First-principles data

Compound; Space group; System; Functional; net magnetic moment μ [μB/atom]
Cr5O12; Pbcn; -; r²SCAN+U; 0.00
Na4Sr2SiAs4; Cmc2_1; -; DFT-HSE06; 0.00
Li2CrBr4; C2/m; on the lattice of Li2CrCl4; DFT-r2SCAN; 0.00
CsOsF6; R-3m; -; DFT-HSE06; 0.38
AgNb31N32; Pm-3m; -; DFT-r2SCAN; 0.00
Sr2Pt2Al; Fdd2; -; DFT-r2SCAN; 0.00
Na3OsCl8; C222; -; r²SCAN+rVV10; 0.00
La3PtI3; I4_132; -; r²SCAN+rVV10; 0.00